Computed values

Compound & Space group & Case & Theory & Remark & Formation energy ΔE$_{f}$ with the Fermi level at the center of the bandgap [eV] \\
\hline
Si$_{2}$(CN$_{2}$)N$_{2}$ & Aea2, #41 & tantalum interstitial, in equilibrium with the phases into which the crystal would decompose & r2SCAN with HSE06 band edges & further charges may be stable & 5.49 \\